Calculated properties

MACE-MPA-0 (machine-learned potential) gives Mg3ZnS4 (P-43m) a volume of the unit cell (8 atoms) of 179.5 Å³. MACE-MPA-0+D3(BJ) (machine-learned potential) predicts that CdZn7O8 (P3m1) has a conventional cell volume (16 atoms) of 202.1 Å³ and a volume per atom of 12.63 Å³. PBEsol predicts that Pb3SnS4 (P4/mmm) has a conventional cell volume of 200.8 Å³ and a number of atoms in the cell of 8. MACE-MPA-0 (machine-learned potential) predicts that InB2AlN4 (P3m1) has a volume of the conventional unit cell of 74.64 Å³ and a number of atoms in the cell of 8. r2SCAN predicts that Pt6In2Ga2B (R-3m) has a unit cell volume (hexagonal axes, Z = 3) of 578.2 Å³. optB86b-vdW gives Li2TiO3 (Cmmm) a unit-cell volume (12 atoms) of 111.3 Å³. r2SCAN gives Ti2SiO6 (P-1) a unit cell volume (Z = 2) of 196.0 Å³. r²SCAN+rVV10 predicts that SiTeO5 (P21) has a unit cell volume (70 atoms) of 831.6 Å³. MS2 gives fcc Au a unit-cell volume (4 atoms) of 67.54 Å³ and a volume per atom of 16.89 Å³. r²SCAN+rVV10 predicts that Ag2MgSnTe4 (I-42m) has a unit cell volume (16 atoms) of 529.0 Å³ and a volume per atom of 33.06 Å³. r²SCAN+U+rVV10 gives RbTlMnCl4 (P21/m) a cell volume V of 414.4 Å³ and a number of formula units Z of 2. r2SCAN predicts that Al2InP3 (P3m1) has a unit cell volume of 132.7 Å³, a number of formula units Z of 1 and a volume per atom of 22.12 Å³.